DFT results

Sr2Al3Ge4 (Cmce) was studied in r2SCAN, where its permittivity at 633 nm (ε1) equals 2.1 and its permittivity at 633 nm (ε2) equals 32. ordered Sn0.5Ge0.5Se (P21/m) was studied in r²SCAN+rVV10, where its permittivity at 633 nm (ε1) equals 17 and its permittivity at 633 nm (ε2) equals 42. AgAu7 (Fm-3m) was studied in r2SCAN, where its permittivity at 633 nm (ε1) equals -11 and its permittivity at 633 nm (ε2) equals 1.3. Within r2SCAN, RhPdSn (Pnma) is found to have a permittivity at 633 nm (ε1) of -3.0 and a permittivity at 633 nm (ε2) of 17. Within r2SCAN, Pt9In2Al (P4/mmm) is found to have a permittivity at 633 nm (ε1) of 6.0 and a permittivity at 633 nm (ε2) of 39. Within r2SCAN, YPt2Ge2 (P4/nmm) is found to have a permittivity at 633 nm (ε1) of -4.4 and a permittivity at 633 nm (ε2) of 14. SrCuZn2Al (Imm2) was studied in r2SCAN, where its permittivity at 633 nm (ε1) equals -15 and its permittivity at 633 nm (ε2) equals 14. Within r2SCAN, Zr2TcPd (Fm-3m) is found to have a permittivity at 633 nm (ε1) of -2.7 and a permittivity at 633 nm (ε2) of 23. Within r2SCAN, BaLa2ScO5 (Immm) is found to have a permittivity at 633 nm (ε1) of 3.2 and a permittivity at 633 nm (ε2) of 1.8. La2Pt4AlSn3 (P-4m2) was studied in r2SCAN, where its permittivity at 633 nm (ε1) equals 0.11 and its permittivity at 633 nm (ε2) equals 11. CrZn7 (Fm-3m) was studied in r2SCAN, where its permittivity at 633 nm (ε1) equals -20 and its permittivity at 633 nm (ε2) equals 32. Within r2SCAN, Pt5Al (C2/m) is found to have a permittivity at 633 nm (ε1) of -13 and a permittivity at 633 nm (ε2) of 22. Ba2GaBi5 (I4mm) was studied in r²SCAN+rVV10, where its permittivity at 633 nm (ε1) equals -2.4 and its permittivity at 633 nm (ε2) equals 21. Within r²SCAN+rVV10, CdSnBi2 (Fm-3m) is found to have a permittivity at 633 nm (ε1) of -8.9 and a permittivity at 633 nm (ε2) of 49. antiperovskite Co3CuN was studied in r2SCAN, where its permittivity at 633 nm (ε1) equals 6.4 and its permittivity at 633 nm (ε2) equals 25. Within r2SCAN, Mg2Au5Al (Pbam) is found to have a permittivity at 633 nm (ε1) of -23 and a permittivity at 633 nm (ε2) of 17. Within r2SCAN, Zr3IrN (Cmcm) is found to have a permittivity at 633 nm (ε1) of -0.70 and a permittivity at 633 nm (ε2) of 19. Within r2SCAN, ScCu4Ga (F-43m) is found to have a permittivity at 633 nm (ε1) of -24 and a permittivity at 633 nm (ε2) of 35. Within r2SCAN, Cu3Zn5 (Cmmm) is found to have a permittivity at 633 nm (ε1) of -1.3 and a permittivity at 633 nm (ε2) of 6.1. TiNbNiAu (P4mm) was studied in r2SCAN, where its permittivity at 633 nm (ε1) equals 6.8 and its permittivity at 633 nm (ε2) equals 32. Ca2AgSi3 (Fmmm) was studied in r2SCAN, where its permittivity at 633 nm (ε1) equals 14 and its permittivity at 633 nm (ε2) equals 12. Mg4Ag2Ga3 (C2/m) was studied in r2SCAN, where its permittivity at 633 nm (ε1) equals -24 and its permittivity at 633 nm (ε2) equals 31. Within r2SCAN, Mg6NiRh5 (Immm) is found to have a permittivity at 633 nm (ε1) of -6.6 and a permittivity at 633 nm (ε2) of 14. Within r2SCAN, NbWFe4 (F-43m) is found to have a permittivity at 633 nm (ε1) of 3.7 and a permittivity at 633 nm (ε2) of 33.